hexagonal Hf2Ir3Al (P6_3/mmc) | r²SCAN | absorption cross section per unit volume of a small sphere in water from 400 to 700 nm: 13 μm²/μm³ | absorption cross section per unit volume of a small sphere in water from 700 to 1350 nm: 3.9 μm²/μm³
WMoTe2S2 (Pmc21) | r²SCAN+rVV10 | Debye velocity v_D: 2.27 km s⁻¹ | longitudinal sound velocity along the fastest direction: 4.87 km s⁻¹ | speed of the slowest acoustic mode in its slowest direction: 1.57 km s⁻¹ | Z_ac (polycrystalline): 28.3 MRayl | minimum lattice thermal conductivity at room temperature (Cahill model): 0.56 W/m·K
rhombohedral NiIn2AlO6 (R3) | AM05 | magnetization M: 0.10 μ_B/atom
rhombohedral MgZnSe2 (R-3m), -3.6% biaxial (10-10) strain at constant perpendicular cell length | ωB97X | theoretical E_g (direct): 5.905 eV
a-Zr0.7Al0.12Nb0.1Si0.08O1.99 | r²SCAN+rVV10 (remark: a learned potential made the glass) | volumetric mass density: 5.002 g/cm3 | modulus of elasticity in tension: 125.662 GPa | average cation CN: 5.980 | avg. bond length: 2.062 angstrom | formation energy: -3.455 eV/atom
rhombohedral NaBa3SbO6 (R-3c), Mössbauer signal from 121Sb nuclei | r²SCAN | Sb Mössbauer isomer shift with respect to InSb: 7.44 mm/s | signed quadrupole coupling constant (QCC) of Sb: 0.25 mm/s | electric field gradient (EFG) V_zz at antimony nuclei: -0.57 ×10²¹ V/m² | η_Q(Sb): 0.00
orthorhombic Y2TiO5 (Pnma), neutral Y vacancy, site 4c at 0.14 0.25 0.56, Y-rich | r²SCAN | unrelaxed formation energy E_f: 15.67 eV | net magnetic moment change Δμ: 1 μ_B
tetragonal BeZnGe2As4 (I-42m) | r²SCAN + SOC (remark: The undoped crystal's own electrons and holes change the coefficient by 10 μV/K or more up to 10¹⁹ per cm³ at 300 K, up to 10²⁰ at 600 K and up to 10²⁰ at 900 K, and the second set's often at heavier doping and lower temperature too. Those values, of which some even have their sign reversed, hang on the gap, and on giving electrons and holes the same relaxation time. r2SCAN can close a real gap. HSE06 gives these bands a gap of 0.37 eV) | Seebeck coefficient along a at zero doping and T = 300 K: -65 μV K⁻¹ | Seebeck coefficient along a at zero doping and T = 600 K: -59 μV K⁻¹ | Seebeck coefficient along a at zero doping and T = 900 K: -55 μV K⁻¹ | Seebeck coefficient along c at zero doping and T = 300 K: -86 μV K⁻¹ | Seebeck coefficient along c at zero doping and T = 600 K: -56 μV K⁻¹ | Seebeck coefficient along c at zero doping and T = 900 K: -36 μV K⁻¹
La3SbS6 (Cmc21), electrons | r²SCAN + SOC | thermoelectric power (TEP) at 600 K with doping of 1e+18 per cubic centimetre: -661 μV K⁻¹ | thermoelectric power (TEP) at 600 K with doping of 1e+19 per cubic centimetre: -462 μV K⁻¹
Sr3In8Sn3 (Immm) | r²SCAN | width of the hyperbolic region: 0.00 eV | average interband ε₂ between 800 and 2500 nm: 57
cubic Mn4P6N12S (I-43m), for T = 300 K | r²SCAN | κ-weighted median phonon speed: 3.7 km s⁻¹
CoRh2Te6 (C2/m) | r²SCAN+rVV10 | n(Te 5p) per atom summed over filled states: 4.1 | Te 5p-band center vs. E_F (occupied states): -3.30 eV
rhombohedral Ti3N4 (trititanium tetranitride) (R-3m), lattice parameters set to Hf3N4 values | GGA-PBEsol (remark: without LO-TO splitting) | top zone-centre optical mode: 556 cm^-1
ω-titanium, +1.2% uniaxial deformation along [1-100] | r²SCAN (remark: doubtful: the average over energy may be far from the value at the Fermi level itself, and can even change the other way) | average DOS within approximately ±0.2 eV of the Fermi level: 0.839 states/eV per atom
orthorhombic BaAl2Se2Te2 (Cccm) | vdW-DF3-opt1 | ΔH_f: -1.10 eV/atom
trigonal Ba2H3Br (P-3m1), holes | HSE06 + SOC | maximum power factor per unit relaxation time (PF/τ) at room temperature: 7.2 ×10¹⁰ W/(m K² s) | maximum power factor per unit relaxation time (PF/τ) at 600 K: 14 ×10¹⁰ W/(m K² s) | maximum power factor per unit relaxation time (PF/τ) at 900 K: 20 ×10¹⁰ W/(m K² s)